Computed values

Mg4Zn3Ga in P4/mmm
functional: SevenNet-l3i5 (machine-learned potential)
volume of the conventional unit cell (8 atoms): 146.9 Å³